Simulation summary

PBE run on Ni2CoFeB4 (Cm, #8) finished: volume of the unit cell (Z = 4) = 255.2 Å³, volume per atom = 7.976 Å³
LDA run on SnZn2GeP4 (I-4, #82) finished: volume of the unit cell = 331.4 Å³, number of atoms in the cell = 16, volume per atom = 20.71 Å³
PBEsol run on TlLuTe2 (I4/mcm, #140) finished: volume of the unit cell (16 atoms) = 517.6 Å³
r2SCAN run on Y2P (Pnma, #62) finished: volume of the unit cell = 295.8 Å³, number of formula units Z = 4
MACE-MPA-0 (machine-learned potential) run on cinnabar-type cadmium telluride finished: volume of the unit cell (6 atoms) = 193.0 Å³, volume per atom = 32.17 Å³
r2SCAN+D3(BJ) run on Al2SeSBr2 (P-1, #2) finished: volume of the unit cell (12 atoms) = 326.7 Å³, volume per atom = 27.23 Å³
r2SCAN run on NbTi4Ge3 (I4/mcm, #140) finished: volume of the unit cell (32 atoms) = 515.8 Å³, volume per atom = 16.12 Å³
N12 run on AuInAg2 (P4/mmm) finished: volume of the unit cell = 74.00 Å³, number of formula units Z = 1